When hexagonal Ta$_{4}$CN$_{3}$ (P$\bar{6}$m2) is calculated with r²SCAN, the volume of the unit cell (8 atoms) is 87.36 Å³.
When orthorhombic SrCu$_{2}$O$_{3}$ (Cmmm) is calculated with r²SCAN, the volume of the unit cell (12 atoms) is 158.3 Å³.